{"compound": "CrV12Ge3", "space_group": "Pmmm", "method": "DFT-r2SCAN", "E_hull [meV atom⁻¹]": 5, "cohesive energy [eV/atom]": 4.74, "DOS at E_F [per eV per atom]": 0.87, "bare electronic specific heat coefficient γ [mJ/(mol K²)]": 32.8, "theoretical density [g/cm3]": 6.94}
{"compound": "CuSbSe3", "space_group": "Cmc21", "method": "r2SCAN+rVV10", "E_hull [meV atom⁻¹]": 107, "cohesive energy [eV/atom]": 3.13, "DOS at E_F [per eV per atom]": 0.71, "bare electronic specific heat coefficient γ [mJ/(mol K²)]": 8.35, "theoretical density [g/cm3]": 5.84, "formation energy per atom including spin-orbit coupling [eV/atom]": -0.117}